DFT results

[DFT (r2SCAN)] Sc3Se2S (Immm): unit cell volume (12 atoms) = 234.4 Å³
[Stillinger-Weber (force field)] ordered CdS0.5Se0.5 (R3m): volume of the unit cell (hexagonal axes, 12 atoms) = 314.8 Å³, volume per atom = 26.23 Å³